La12Y3In in P4/mmm was studied in DFT-r2SCAN, where its unit cell volume equals 584.5 Å³, its number of formula units Z equals 1 and its volume per atom equals 36.53 Å³.
Rh was studied in LAK, where its unit cell volume (4 atoms) equals 58.18 Å³.
Within DFT-PBEsol, Ti6CuGa2 in P-62m is found to have a volume of the conventional unit cell of 141.3 Å³ and a number of atoms in the cell of 9.
Within DFT-r2SCAN, Mn3Co3Al2 in Pn-3m is found to have a unit cell volume (16 atoms) of 192.5 Å³.
Within DFT (LDA), MgIr2In in Fm-3m is found to have a unit cell volume of 244.8 Å³, a number of formula units Z of 4 and a volume per atom of 15.30 Å³.
Fe5(PO4)4 in P-1 was studied in DFT-r2SCAN, where its volume of the unit cell equals 286.8 Å³, its number of atoms in the cell equals 25 and its volume per atom equals 11.47 Å³.
Ge was studied in DFT-r2SCAN, where its cell volume (8 atoms) equals 182.7 Å³.
YScN2 in P4/mmm was studied in DFT-PBEsol, where its cell volume equals 51.37 Å³ and its number of atoms in the cell equals 4.
Within DFT-r2SCAN, Ca2Ag12Al5 in R-3m is found to have a volume of the unit cell (hexagonal axes, Z = 3) of 1066 Å³.
Within DFT-r2SCAN, Ruddlesden–Popper La4Co3O10 in P21/c is found to have a cell volume V of 416.8 Å³ and a number of formula units Z of 2.
Within DFT-PBEsol, ScIn2AlN4 in Cmmm is found to have a unit cell volume of 180.3 Å³, a number of atoms in the cell of 16 and a volume per atom of 11.27 Å³.
Within MACE-MPA-0 (machine-learned potential), NiP in Pbca is found to have a conventional cell volume (16 atoms) of 203.9 Å³.
Within DFT-r2SCAN, Pd2AgAu in I4/mmm is found to have a unit cell volume of 128.6 Å³, a number of atoms in the cell of 8 and a volume per atom of 16.07 Å³.
Within DFT-r2SCAN, D019 WIr3 in P63/mmc is found to have a volume of the conventional unit cell of 116.2 Å³, a number of atoms in the cell of 8 and a volume per atom of 14.53 Å³.
Within DFT-r2SCAN, Ho2NiSn6 in Cmmm is found to have a volume of the conventional unit cell of 429.3 Å³ and a number of formula units Z of 2.
TiBe in Imma was studied in DFT-PBE, where its unit cell volume (8 atoms) equals 101.6 Å³.
Ni3AgIn4 in Im-3m was studied in WC, where its unit cell volume equals 256.5 Å³, its number of atoms in the cell equals 16 and its volume per atom equals 16.03 Å³.
Magnéli phase V4O7 was studied in r2SCANh, where its volume of the unit cell (Z = 2) equals 220.9 Å³ and its volume per atom equals 10.04 Å³.
Within DFT-PBE, Li2Ni2ZnGa3 in Pn-3m is found to have a unit cell volume (16 atoms) of 205.6 Å³.
HgWF6 in R-3 was studied in DFT-r2SCAN, where its unit-cell volume (hexagonal axes, 24 atoms) equals 489.4 Å³.
Within r2SCAN+rVV10, In3AsSe3 in Pmm2 is found to have a volume of the unit cell (Z = 1) of 204.5 Å³.
Within DFT-r2SCAN, SrAg4In8 in I4/mmm is found to have a cell volume V (26 atoms) of 599.0 Å³.
Within DFT-r2SCAN, AgScS2 in R-3m is found to have a conventional cell volume (hexagonal axes) of 276.0 Å³ and a number of formula units Z of 3.
Ge2SSe in Pmc21 was studied in rev-vdW-DF2, where its volume of the conventional unit cell equals 177.6 Å³ and its number of formula units Z equals 2.